Simulation summary

Task: estimate the r2SCAN result for orthorhombic B2 F1 Li2 Na1 O4 (space group Amm2).
Answer: volume of the conventional unit cell (Z = 2) 202.2 Å³

Task: estimate the HSE06 result for CuAgCrO4 (space group I-4).
Answer: cell volume (14 atoms) 217.1 Å³ and volume per atom 15.51 Å³

Task: estimate the PBEsol result for HfSnO4 (space group Pnc2).
Answer: cell volume V (12 atoms) 144.0 Å³

Q: What does r2SCAN+rVV10 give for orthorhombic Au2 Cs1 Li1 Te2 (space group Cccm)?
A: The conventional cell volume (24 atoms) is 749.5 Å³.

Task: estimate the PET-OMat-S (machine-learned potential) result for tetragonal Sc2 Sn1 (space group I4/mmm) (remark: doubtful: it relaxed to a cell whose proportions differ from the given one's by over 8%).
Answer: cell volume 139.1 Å³ and number of formula units Z 2

Q: What does PBEsol give for monoclinic Ag2 Au1 Mg3 Pd6 (space group C2/m)?
A: The unit cell volume (Z = 2) is 371.7 Å³.

Task: estimate the r2SCAN result for trigonal Ba1 Ca2 Mg1 O8 Si2 (space group P-3).
Answer: cell volume 173.3 Å³, number of atoms in the cell 14 and volume per atom 12.38 Å³

Q: What does r2SCAN+rVV10 give for tetragonal Cd3 Mg2 S4 Te1 (space group I-4m2)?
A: The unit-cell volume (20 atoms) is 512.6 Å³ and the volume per atom is 25.63 Å³.

Task: estimate the MACE-MPA-0 (machine-learned potential) result for L10 PtMn (remark: doubtful: it relaxed to a cell whose proportions differ from the given one's by over 8%).
Answer: unit cell volume 30.02 Å³ and number of atoms in the cell 2

Q: What does r2SCAN give for Sn3Si (space group P-1)?
A: The volume of the unit cell is 2485 Å³ and the number of formula units Z is 20.

Q: What does r2SCAN0 give for alpha-tungsten monocarbide?
A: The volume of the conventional unit cell is 20.48 Å³ and the number of atoms in the cell is 2.

Task: estimate the MACE-MPA-0 (machine-learned potential) result for SrCoHgGa2 (space group P4/mmm).
Answer: unit-cell volume (Z = 1) 109.8 Å³

Q: What does r2SCAN+rVV10 give for rhombohedral Al1 Sb1 Te1 Zn1 (space group R3m)?
A: The volume of the unit cell (hexagonal axes, Z = 3) is 348.1 Å³.

Q: What does r2SCAN+SOC give for hexagonal Cu3 Ru1 (space group P-6m2)?
A: The conventional cell volume (4 atoms) is 48.87 Å³.

Task: estimate the PBE result for B2 rhodium aluminide.
Answer: volume of the conventional unit cell (Z = 1) 27.15 Å³

Q: What does r2SCAN give for Ga8SiO14 (space group Pmc21)?
A: The cell volume V is 577.3 Å³ and the number of atoms in the cell is 46.

Q: What does PET-OMat-S (machine-learned potential) give for CdSb (space group P63mc)?
A: The volume of the conventional unit cell is 134.6 Å³ and the number of atoms in the cell is 4.

Task: estimate the HSE06 result for defect chalcopyrite zinc gallium sulfide.
Answer: unit cell volume 297.8 Å³ and number of formula units Z 2

Q: What does PBEsol give for α-HoSF?
A: The unit-cell volume is 94.10 Å³ and the number of atoms in the cell is 6.

Task: estimate the PBEsol result for NbZrW (space group Imma).
Answer: conventional cell volume 225.6 Å³ and number of atoms in the cell 12

Task: estimate the MACE-MPA-0 (machine-learned potential) result for trigonal Cu1 In1 Ni1 (space group P3m1).
Answer: unit-cell volume (Z = 1) 43.85 Å³

Task: estimate the r2SCAN result for Rb2ScO6Cl (space group Fm-3m).
Answer: unit cell volume 475.8 Å³ and number of atoms in the cell 40

Q: What does r2SCAN give for orthorhombic Mo1 Si1 Zr1 (space group Pnma)?
A: The volume of the unit cell is 202.5 Å³ and the number of formula units Z is 4.

Q: What does PET-OMat-S (machine-learned potential) give for SiGe (space group P3m1)?
A: The cell volume (20 atoms) is 439.1 Å³.